Simulation summary

* Y4SiSb2 (space group I-42d), Lu substituting for Y, 1 in 16: r2SCAN substitution energy 0.32 eV
* Ca<sub>5</sub>Si<sub>2</sub>N<sub>6</sub> (space group No. 12), T = 600 K: r2SCAN frequency below which heat is carried (50%) 152 cm-1, frequency below which heat is carried (90%) 683 cm-1